Calculated properties

formula  symmetry  method  remark  result
AlB2-type NbB2  -  DFT-LDA  -  cell volume V (3 atoms) 26.67 Å³
TiZnAl2  I4/mmm  r²SCAN  -  unit-cell volume (8 atoms) 125.2 Å³
SrMg3Pd2  P6/mmm  rev-vdW-DF2  -  cell volume (Z = 1) 130.8 Å³; volume per atom 21.81 Å³
monoclinic AlY2Cu3O6  C2/m, no. 12  HSE  -  cell volume V (Z = 2) 320.9 Å³; volume per atom 13.37 Å³
rhombohedral Cu4PdY  R3m, no. 160  r2SCAN-L  -  unit cell volume (hexagonal axes) 274.1 Å³; number of atoms in the cell 18; volume per atom 15.23 Å³
hexagonal Mg35PrB72  P6/mmm, no. 191  r²SCAN  -  cell volume (108 atoms) 1048 Å³
cinnabar-type CdTe  -  DFT-LDA  -  cell volume 177.1 Å³; number of formula units Z 3
ZrTaSi  I4/mmm  optB86b-vdW  -  unit cell volume 216.5 Å³; number of formula units Z 4
tetragonal Cu2MnMgN  P4/mmm, no. 123  LAK  not the ground state; doubtful  cell volume (Z = 1) 65.48 Å³
triclinic C12H12Br2N2Zn  P-1, no. 2  r2SCAN+rVV10  -  volume of the unit cell (58 atoms) 663.5 Å³
hexagonal Al2CO  P-6m2, no. 187  DFT-LDA  -  volume of the conventional unit cell 41.05 Å³; number of formula units Z 1
tetragonal ZnRh2Ir  I-4m2, no. 119  GGA-PBEsol  -  cell volume (8 atoms) 108.2 Å³; volume per atom 13.52 Å³
hexagonal NbTa2ZrN4  P-6m2, no. 187  r2SCAN+D3(BJ)  -  unit cell volume (Z = 1) 86.43 Å³
orthorhombic AgK2Cl  Cmcm, no. 63  r²SCAN  -  cell volume V 541.6 Å³; number of formula units Z 4
monoclinic WNa2O4  C2/c, no. 15  r2SCAN+rVV10  -  cell volume 343.6 Å³; number of atoms in the cell 28
monoclinic Ni3Ti  P21/m, no. 11  GGA-PBEsol  -  conventional cell volume 181.1 Å³; number of atoms in the cell 16